Calculated properties

formula  symmetry  system  functional  remark  result  experiment
triclinic Pt₄SnGe₃Se₄  P1  -  HSE  -  E_f -0.68 eV atom⁻¹  -
orthorhombic Ta₂SnVS₈  Pmm2  -  HSE06+D3(BJ)  -  theoretical band gap E_g 0.00 eV  -
In2Al3Sb5  I-4m2  -  EV93  -  theoretical minimum direct band gap 1.031 eV  -
tetragonal SrNi₂P₂  I4/mmm  dilute Ba dopant  r²SCAN  it replaces Sr  solution enthalpy at the solid solubility limit 0.24 eV; volume change 6.2 Å³ per solute atom  -
tetragonal MgZn₃S₄  I4̄2m  Zn-on-S antisite  r²SCAN with HSE06 band edges  -  ε(2+/1+) − E_v 1.89 eV; E_c − ε(2+/1+) 1.73 eV; ε(1+/0) − E_v 2.10 eV; donor ionization energy (1+/0) 1.51 eV; acceptor ionization energy (0/1-) 3.07 eV; E_c − ε(0/1-) 0.55 eV  -
fluorite-type BaF₂  -  -  r²SCAN  -  specific heat capacity at 300 K 0.409 J g⁻¹ K⁻¹  -
orthorhombic CdBe₄S₂Se₃  Imm2  -3% strain applied along the [010] axis  PET-OMat-S (machine-learned potential)  -  volume per atom 17.9 Å³ per atom  -
tetragonal EuGa₂Al₂  I4/mmm  -  r²SCAN  -  Bader partial charge averaged over Eu sites 1.26 e; Bader partial charge averaged over Ga sites -1.73 e; Bader partial charge averaged over Al sites 1.10 e  -
InCu  Cmcm  -  HSE12+SOC  -  theoretical band gap E_g 0.00 eV  -
K2Bi8S13  C2/m  -  r²SCAN+rVV10  -  average Bader volume of K 21.5 Å3; average Bader volume of Bi 22.4 Å3; average Bader volume of S 29.8 Å3  -
triclinic TlC₆OF₅  P1̄  -  r²SCAN+rVV10  -  energy above the hull (EAH) 357 meV atom⁻¹; cohesive energy E_c 5.18 eV atom⁻¹; mass density 3.89 g/cm^3; formation energy with SOC -0.863 eV atom⁻¹  -
triclinic Ba₈Bi₄O₁₇  P1  -  r²SCAN with spin–orbit coupling  -  SOC-corrected r2SCAN band gap 1.12 eV  -
TlFeSe2  C2/m  -  r²SCAN+rVV10  -  EFG V_zz (Tl) 5.60 ×10²¹ V/m²; asymmetry parameter of the electric field gradient at Tl 0.92; EFG V_zz (Fe) -1.79 ×10²¹ V/m²; asymmetry parameter of the electric field gradient at Fe 0.33  -
cubic Pt₂MnGa  Fm3̄m  keeping the Ni₂MnGa lattice  r²SCAN  -  total magnetic moment per atom 1.03 μB per atom  -
tetragonal SrMg₂GaSi  I4mm  -  r²SCAN  -  bare intraband plasma frequency ħω_p 4.07 eV; minimum principal-axis bare plasma energy ħω_p,min 3.02 eV; lowest plasmon energy 12.50 eV; solar-weighted absorptance of an optically thick sample 49 %; daylight transmittance of a 10 nm film 26 %; width of the energy range where the principal components of Re ε differ in sign 0.36 eV  -
tetragonal BiOCl  P4/nmm  -  HSE06+D3  -  theoretical band gap E_g 3.60 eV  band gap = 3.4 eV
triclinic CaCrP₂O₇  P1̄  T = 300 K  r²SCAN+U  -  heat-carrier mean free path (median) 16 nm; thermal-conductivity-weighted median phonon group velocity 3.2 km/s; median τ_ph (heat carriers) 4.5 ps  -
tetragonal HgCdGeSe₄  I4̄  -  r²SCAN+rVV10 shifted to the HSE06 gap  -  theoretical excess of the optical onset over the energy gap 0.05 eV; optical absorption edge at 10 μm⁻¹ (direct transitions only) 2.69 eV; optical absorption coefficient for vertical transitions at a wavelength of 589 nm 4.8 per μm; theoretical maximum power conversion efficiency of a 0.5 μm thick solar cell from direct absorption 28.3 %  -
cubic Cr₃Co₂SiC  Fd3̄m  -  GGA-PBEsol  -  shear modulus of elasticity 151 GPa; Young's modulus of elasticity 384 GPa  -
trigonal KTlSnF₆  P3̄1c  -  r²SCAN  -  shortest Sn–F bond length 1.98 angstrom; shortest K–F bond length 2.68 angstrom; shortest Tl–F bond length 2.78 angstrom  -
wurtzite GaN  P63mc  Fe on Ga's site next to Li on Ga's site  r²SCAN  -  complex binding energy ((Fe_{Ga}-Li_{Ga}) (q = +1) from Fe_{Ga} (q = 0) + Li_{Ga} (q = +1), energy cost of separating the pair) 0.99 eV; complex binding energy ((Fe_{Ga}-Li_{Ga}) (q = 0) from Fe_{Ga} (q = 0) + Li_{Ga} (q = 0), energy cost of separating the pair) 0.71 eV; complex binding energy ((Fe_{Ga}-Li_{Ga}) (q = -1) from Fe_{Ga} (q = 0) + Li_{Ga} (q = -1), energy cost of separating the pair) 0.56 eV; complex binding energy ((Fe_{Ga}-Li_{Ga}) (q = -2) from Fe_{Ga} (q = 0) + Li_{Ga} (q = -2), energy cost of separating the pair) 0.10 eV  -
tetragonal Ba₈Bi₅Se  I4̄  -  r²SCAN+rVV10  -  Se 4p orbital occupancy per atom 5.4; occupied Se 4p band centre relative to E_F -2.41 eV  -
trigonal Sr₃MnNb₂O₉  P3̄m1  -  r²SCAN+U  -  mass density 5.40 g/cm^3  -
Ti3Au3Zn3AlGa2  P-1  -  BEEF-vdW  -  average DOS within approximately ±0.4 eV of the Fermi level 0.658 states/eV per atom; excess enthalpy over a mechanical mixture of Pmmm TiAuZnGa and Pmmm TiAuZnAl 0.205 meV atom⁻¹  -